[DFT-r2SCAN] Cs2Ca2AsSb (P4mm): formation energy = -1.03 eV atom⁻¹
[DD-RSH-CAM] chalcopyrite silver aluminum selenide, Al antisite on the Se site (Al_Se): acceptor ionization energy (0/−1) = 2.08 eV, trap depth Ec − Et (0/−1) = 0.84 eV
[r2SCAN+rVV10] Pnma Ni2Si(001) on C2/c SnNb2O6(100) (remark: this method failed a lab check: work of separation): interface separation energy = 1.05 J/m²
[r2SCAN+U] Sr3LaTi4O12 (Amm2): partial DOS of Sr 4d states at EF per eV and Sr atom = 0.015, partial DOS of La 5d states at EF per eV and La atom = 0.028, partial DOS of La 4f states at EF per eV and La atom = 0.037, partial DOS of Ti 3d states at EF per eV and Ti atom = 0.66, partial DOS of O 2p states at EF per eV and O atom = 0.017